First-principles data

With LDA, we obtain for the Fe-Pt-Ni compound FePt2Ni (space group P4/mmm) a cell volume V (Z = 1) of 51.54 Å³.
With r2SCAN, we obtain for the La-Y-Os-Cd compound La4Y2OsCd2 (space group Immm) a volume of the conventional unit cell (Z = 4) of 1111 Å³.